First-principles data

[r²SCAN+rVV10] MnHfSe4 (P2/m): shortest contact between layers = 3.68 Å